Computed values

- La₂NiO₆Zn in No. 148: r2SCAN+U ratio of bulk to shear moduli (K/G) 2.83, P-wave velocity V_P 5.99 km/s, transverse sound velocity 2.93 km/s, average speed of sound 3.29 km/s, Debye temperature T_D 434 K, lower limit of lattice thermal conductivity 1.3 W/mK
- ordered MgTe₀.₇₅Se₀.₂₅ in No. 160: r2SCAN+rVV10 ratio of bulk to shear moduli (K/G) 2.94, P-wave velocity V_P 4.01 km/s, transverse sound velocity 1.94 km/s, average speed of sound 2.18 km/s, Debye temperature T_D 206 K, lower limit of lattice thermal conductivity 0.44 W/mK
- Ba₈Fe₈O₂₁ in No. 1: r2SCAN+U ratio of bulk to shear moduli (K/G) 2.00, P-wave velocity V_P 5.39 km/s, transverse sound velocity 2.95 km/s, average speed of sound 3.29 km/s, Debye temperature T_D 403 K, lower limit of lattice thermal conductivity 1.1 W/mK
- ZrSnS4 in C2/m: r2SCAN+rVV10 ratio of bulk to shear moduli (K/G) 1.66, P-wave velocity V_P 3.94 km/s, transverse sound velocity 2.28 km/s, average speed of sound 2.53 km/s, Debye temperature T_D 264 K, lower limit of lattice thermal conductivity 0.58 W/mK
- Sc6AsS5 in C2/m: r2SCAN (remark: metallic, and in good metals electrons carry most of the heat) ratio of bulk to shear moduli (K/G) 1.75, P-wave velocity V_P 6.86 km/s, transverse sound velocity 3.91 km/s, average speed of sound 4.34 km/s, Debye temperature T_D 492 K, lower limit of lattice thermal conductivity 1.2 W/mK
- Ba₂CdO₆U in No. 225: r2SCAN ratio of bulk to shear moduli (K/G) 2.32, P-wave velocity V_P 4.94 km/s, transverse sound velocity 2.58 km/s, average speed of sound 2.89 km/s, Debye temperature T_D 340 K, lower limit of lattice thermal conductivity 0.88 W/mK
- C2H4Li2N2O6S in P21/c: r2SCAN+rVV10 ratio of bulk to shear moduli (K/G) 2.37, P-wave velocity V_P 5.53 km/s, transverse sound velocity 2.87 km/s, average speed of sound 3.22 km/s, Debye temperature T_D 454 K, lower limit of lattice thermal conductivity 1.4 W/mK
- Cl₆Pb₂Pd in No. 14: r2SCAN+rVV10 ratio of bulk to shear moduli (K/G) 2.55, P-wave velocity V_P 2.99 km/s, transverse sound velocity 1.52 km/s, average speed of sound 1.70 km/s, Debye temperature T_D 173 K, lower limit of lattice thermal conductivity 0.39 W/mK
- MnCr3(PO4)4 in Pm: r2SCAN+U ratio of bulk to shear moduli (K/G) 1.30, P-wave velocity V_P 6.65 km/s, transverse sound velocity 4.10 km/s, average speed of sound 4.52 km/s, Debye temperature T_D 608 K, lower limit of lattice thermal conductivity 1.7 W/mK
- La₂O₇Pt₂ in No. 227: r2SCAN ratio of bulk to shear moduli (K/G) 2.46, P-wave velocity V_P 5.78 km/s, transverse sound velocity 2.97 km/s, average speed of sound 3.33 km/s, Debye temperature T_D 418 K, lower limit of lattice thermal conductivity 1.2 W/mK
- As₄La₃Zr in No. 65: r2SCAN+rVV10 (remark: metallic, and in good metals electrons carry most of the heat) ratio of bulk to shear moduli (K/G) 1.64, P-wave velocity V_P 4.90 km/s, transverse sound velocity 2.84 km/s, average speed of sound 3.16 km/s, Debye temperature T_D 315 K, lower limit of lattice thermal conductivity 0.66 W/mK
- Pt₉Y₂Zn in No. 123: r2SCAN (remark: metallic, and in good metals electrons carry most of the heat) ratio of bulk to shear moduli (K/G) 2.80, P-wave velocity V_P 4.17 km/s, transverse sound velocity 2.05 km/s, average speed of sound 2.30 km/s, Debye temperature T_D 270 K, lower limit of lattice thermal conductivity 0.71 W/mK